Calculated properties

O4TaZr in I41md, tetragonal
functional: r2SCAN shifted to the HSE06 gap
computed absorption onset relative to the band gap: 0.01 eV
photon energy hν at the 10 per micron onset of direct absorption: 0.97 eV
absorption coefficient at 589 nm from direct transitions: 39 per μm
ideal solar cell efficiency for a 0.5 μm thick absorber with direct absorption only: 26.1 %

As3Ru in P-1, triclinic
functional: r2SCAN shifted to the HSE06 gap
computed absorption onset relative to the band gap: 0.14 eV
photon energy hν at the 10 per micron onset of direct absorption: 1.88 eV
absorption coefficient at 589 nm from direct transitions: 16 per μm
ideal solar cell efficiency for a 0.5 μm thick absorber with direct absorption only: 27.2 %

Cd3Sb3Tl2 in C2/m, monoclinic
functional: r2SCAN+rVV10 shifted to the HSE06 gap
computed absorption onset relative to the band gap: 0.25 eV
photon energy hν at the 10 per micron onset of direct absorption: 1.10 eV
absorption coefficient at 589 nm from direct transitions: 62 per μm
ideal solar cell efficiency for a 0.5 μm thick absorber with direct absorption only: 8.4 %

Na3Np2PuS6 in C2/m, monoclinic
functional: r2SCAN shifted to the HSE06 gap
computed absorption onset relative to the band gap: 0.40 eV
photon energy hν at the 10 per micron onset of direct absorption: 1.87 eV
absorption coefficient at 589 nm from direct transitions: 24 per μm
ideal solar cell efficiency for a 0.5 μm thick absorber with direct absorption only: 20.2 %

BiGaTe2 in R-3m, rhombohedral
functional: r2SCAN+rVV10 shifted to the HSE06 gap
computed absorption onset relative to the band gap: 0.15 eV
photon energy hν at the 10 per micron onset of direct absorption: 0.75 eV
absorption coefficient at 589 nm from direct transitions: 110 per μm
ideal solar cell efficiency for a 0.5 μm thick absorber with direct absorption only: 5.9 %

AgAuSe4Y2 in P-6m2, hexagonal
functional: r2SCAN+rVV10 shifted to the HSE06 gap
computed absorption onset relative to the band gap: 0.94 eV
photon energy hν at the 10 per micron onset of direct absorption: 3.46 eV
absorption coefficient at 589 nm from direct transitions: 0.00 per μm
ideal solar cell efficiency for a 0.5 μm thick absorber with direct absorption only: 2.4 %

MoS2Se2W in P-6m2, hexagonal
functional: r2SCAN+rVV10 shifted to the HSE06 gap
computed absorption onset relative to the band gap: 0.75 eV
photon energy hν at the 10 per micron onset of direct absorption: 2.13 eV
ideal solar cell efficiency for a 0.5 μm thick absorber with direct absorption only: 13.9 %

Cl3FTl2V in Immm, orthorhombic
functional: r2SCAN+U+rVV10 shifted to the HSE06 gap
computed absorption onset relative to the band gap: 1.08 eV
photon energy hν at the 10 per micron onset of direct absorption: 4.95 eV
absorption coefficient at 589 nm from direct transitions: 0.00 per μm
ideal solar cell efficiency for a 0.5 μm thick absorber with direct absorption only: 3.7 %